r2SCAN+U run on tetragonal TaTiSr2O6 (P4/mmm, #123) finished: density of states at the Fermi level = 0.13 per eV per atom
r²SCAN run on tetragonal ZnAgHf4 (P4/mmm, #123) finished: magnetic moment per atom = 0.00 μ_B/atom
r2SCAN+rVV10 run on rhombohedral SnSbAsSe (R3m, #160) finished: Sn 5s PDOS per atom integrated over occupied states = 1.8, band center ε_5s − E_VBM of occupied Sn states = -5.94 eV, Sn 5p PDOS per atom integrated over occupied states = 1.9, Sb 5s PDOS per atom integrated over occupied states = 1.8, band center ε_5s − E_VBM of occupied Sb states = -8.60 eV, Sb 5p PDOS per atom integrated over occupied states = 2.9
r²SCAN run on ScNb6Sn5 (R-3m) finished: N_3d(EF) of Sc in states/(eV·Sc atom) = 0.25, N_4d(EF) of Nb in states/(eV·Nb atom) = 0.54, N_5s(EF) of Sn in states/(eV·Sn atom) = 0.013, N_5p(EF) of Sn in states/(eV·Sn atom) = 0.13
GGA-PBEsol run on tetragonal ordered Mg0.6Zn0.4O (I4/mmm, #139), [001]–[100] shear strain: +5.4% (remark: without LO-TO splitting) finished: ω_max(Γ) = 608 cm⁻¹
r²SCAN run on monoclinic Pd8NiV2 (C2/m, #12) finished: ħω_p = 3.21 eV, root mean square (RMS) electron velocity on the Fermi surface = 2.98 ×10⁵ m/s, resistivity–mean free path product (ρλ) = 16.4 ×10⁻¹⁶ Ω m², ħω_p,min = 3.02 eV, max. plasma freq. = 3.52 eV, ρλ product along the best axis = 14.0 ×10⁻¹⁶ Ω m²
HSEsol run on ZnSe finished: K0 = 68 GPa; vs measured: bulk modulus = 64 GPa
GGA-PBEsol run on hexagonal Ir2NbTiSiGe (P-6m2, #187), 2/2 superlattice (remark: doubtful: the cell's symmetry or starting geometry may have kept it from a lower structure) finished: formation energy = -0.77 eV atom⁻¹